DFT results

C5NbVW3 (P3m1) by HISS => calculated electronic band gap 0.00 eV